Ca3NiTiO6 (space group No. 167)
functional: r2SCAN+U
elastic constant (C11): 205 GPa
elastic constant (C12): 80.5 GPa
elastic constant (C13): 57.2 GPa
elastic constant (C33): 299 GPa
elastic constant (C44): 65.2 GPa
elastic constant (C14): 10.8 GPa

Zr2Te4O11Cl2 (space group P-1)
functional: r2SCAN+rVV10
elastic constant (C44): 22.1 GPa
elastic constant (C55): 38.4 GPa
elastic constant (C66): 30.0 GPa
elastic constant (C14): 5.1 GPa
elastic constant (C15): 8.0 GPa
elastic constant (C16): -12.8 GPa